Calculated properties

[MS2] orthorhombic ZnBaF4 [Cmc2_1]: cell volume (24 atoms) = 355.9 Å³, volume per atom = 14.83 Å³
[PET-OMAD-S (machine-learned potential)] orthorhombic Nb3Zr2CN4 [Immm]: cell volume = 223.3 Å³, number of atoms in the cell = 20, volume per atom = 11.16 Å³
[r2SCANh] monoclinic WGaN3 [Cc]: cell volume (Z = 4) = 329.6 Å³
[r²SCAN] LaTm3S6 [P21/m]: cell volume (Z = 2) = 464.4 Å³
[r2SCAN+rVV10] Ta4SiTe4 [P4/m]: cell volume = 530.5 Å³, number of atoms in the cell = 18, volume per atom = 29.47 Å³
[PBEsol] Ca3Cu2O4Cl2 [I4/mmm]: cell volume (22 atoms) = 308.3 Å³
[LDA] tetragonal In2ZnSiO6 [I4/m]: cell volume = 200.2 Å³, number of formula units Z = 2
[r²SCAN] hexagonal InZnNi3Ca [P-62m]: cell volume (Z = 3) = 288.0 Å³
[PBE+U] orthorhombic CuAg11Eu2 [Pmc2_1]: cell volume = 584.6 Å³, number of formula units Z = 2, volume per atom = 20.88 Å³
[vdW-DF-cx] orthorhombic ordered Ga0.25Al0.75P0.75Sb0.25 [Amm2]: cell volume = 359.9 Å³, number of atoms in the cell = 16
[vdW-DF3-opt2] tetragonal La2In [I4/mmm]: cell volume = 182.8 Å³, number of atoms in the cell = 6
[PET-OMAD-S (machine-learned potential)] rutile NbO2: cell volume = 70.04 Å³, number of formula units Z = 2
[PBE+D3] cubic Te [Pm-3m]: cell volume = 32.57 Å³, number of atoms in the cell = 1, volume per atom = 32.57 Å³
[r²SCAN] K2AcRu2O7 [I4/mmm]: cell volume (24 atoms) = 335.3 Å³
[r²SCAN] tetragonal CuSnPF [P4/mmm]: cell volume (Z = 1) = 68.54 Å³, volume per atom = 17.14 Å³
[PET-OMAD-S+D3(BJ) (machine-learned potential)] orthorhombic NaBBr4 [Cmcm]: cell volume (24 atoms) = 633.2 Å³
[r²SCAN] hexagonal GaMoGe [P6_122]: cell volume = 270.5 Å³, number of formula units Z = 6
[BEEF-vdW] tetragonal RuV5Si2 [P-4m2]: cell volume = 103.3 Å³, number of formula units Z = 1
[r²SCAN] orthorhombic NiRbCs2O3 [Amm2]: cell volume = 329.1 Å³, number of atoms in the cell = 14
[vdW-DF-cx] rhombohedral CuLi [R-3m]: cell volume (hexagonal axes) = 74.21 Å³, number of atoms in the cell = 6
[HSE06] CaAl4 [I4/mmm]: cell volume (Z = 2) = 211.2 Å³, volume per atom = 21.12 Å³
[HSE06] tetragonal SnPb3S4 [P4/mmm]: cell volume (8 atoms) = 208.9 Å³
[r²SCAN] rhombohedral AlCu3K3F12 [R-3m]: cell volume (hexagonal axes) = 737.0 Å³, number of formula units Z = 3, volume per atom = 12.93 Å³
[PBEsol] tetragonal IrHf2Si2 [P4/mbm]: cell volume (Z = 2) = 159.3 Å³
[PBE+D3(BJ)] In4Se3S [P3m1]: cell volume = 228.0 Å³, number of formula units Z = 1
[optB86b-vdW] CdI2-type GeI2 [P-3m1]: cell volume (3 atoms) = 106.6 Å³
[r²SCAN] orthorhombic SnTi3 [Pmmn]: cell volume (Z = 2) = 143.0 Å³
[EAM (force field)] tetragonal Al3Cu2Ni [P4/mmm] (remark: doubtful: it relaxed to a cell whose proportions differ from the given one's by over 8%): cell volume (Z = 1) = 86.96 Å³
[r2SCAN+rVV10] Zr3Pb3C4Ge2 [P3m1]: cell volume (12 atoms) = 242.3 Å³, volume per atom = 20.19 Å³
[SevenNet-l3i5 (machine-learned potential)] trigonal ScYTi2O6 [P3m1]: cell volume (10 atoms) = 112.3 Å³, volume per atom = 11.23 Å³
[LDA] MgY2ScAs [P4/mmm]: cell volume = 141.8 Å³, number of formula units Z = 1
[r²SCAN] hexagonal LaO4N [P-62m]: cell volume (18 atoms) = 236.2 Å³